Formula; Symmetry; Case; Method; Remark; ΔEf [eV]
Mg2VO3; Immm; neutral V vacancy, V-rich; r²SCAN+U; -; 1.26
RbTi5Se8; C2/m; neutral titanium self-interstitial (Ti_i), 28-atom supercell, referenced to the pure elements; GGA-PBEsol; doubtful: it relaxed to a cell whose proportions differ from the given one's by over 8%; -0.51
Ba2Pt3PdGa4; C222; neutral gallium-site vacancy (V_Ga) (site 2 of 3), 30-atom supercell, referenced to the pure elements; r²SCAN; -; 1.41
TiPt3S3Se5; Cm; neutral selenium-site vacancy (V_Se) (site 5 of 5), 24-atom supercell, referenced to the pure elements; rVV10; -; 1.61
BaRhO6I; P312; neutral He interstitial, 27-atom cell, from the pure elements; PET-OMat-S (machine-learned potential); -; 0.28
Zr5Sb3P; P63/mcm; neutral antimony-site vacancy (V_Sb), 36-atom supercell, referenced to the pure elements; r²SCAN; -; 3.08
double perovskite barium manganese tungstate; -; neutral oxygen-site vacancy (V_O), O-rich conditions; r²SCAN+U; -; 5.71
luzonite-type InGa3P4; -; neutral indium-site vacancy (V_In), In-rich conditions; r²SCAN; -; 4.43
Ga3Al3As5Sb; Pm; neutral aluminum-site vacancy (V_Al) (site 2 of 3), 24-atom supercell, referenced to the pure elements; MACE-MPA-0 (machine-learned potential); -; 1.90
AuGaSe2; Cc; neutral gold-site vacancy (V_Au), 32-atom supercell, referenced to the pure elements; r²SCAN; doubtful: it includes the strain energy of another functional's geometry; 0.67
LaY3O6; C2; neutral Y vacancy, site 4c at 0.25 0.03 0.53, Y-rich; r²SCAN; -; 13.03
Rb2KTlBr4; P2/m; neutral bromine-site vacancy (V_Br) (next to 2 K, 3 Rb and 1 Tl), 32-atom supercell, referenced to the pure elements; MACE-MPA-0 (machine-learned potential); -; 2.99
Ba2AgB2O6; C2/m; neutral silver-site vacancy (V_Ag), 66-atom supercell, referenced to the pure elements; vdW-DF-cx; doubtful: it includes the strain energy of another functional's geometry; 0.86
RhPO5; C2/c; neutral oxygen-site vacancy (V_O) (site 2 of 3), 28-atom supercell, referenced to the pure elements; SevenNet-l3i5 (machine-learned potential); -; 1.12
Ni2Ge; Pnma; neutral Ni vacancy, site 4c at 0.17 0.25 0.56, Ni-rich; r²SCAN; -; 0.49
LaYAuSi3; Fmmm; neutral yttrium-site vacancy (V_Y), 24-atom supercell, referenced to the pure elements; PET-MAD-S 1.6 (machine-learned potential); -; 3.28